First-principles data

orthorhombic ordered Ta0.25Nb0.75C (space group Cmmm) by DFT (PBE) → unit cell volume (16 atoms) 180.1 Å³
cubic WAu (space group Pm-3m) by SevenNet-l3i5 (machine-learned potential) → unit cell volume (Z = 1) 34.04 Å³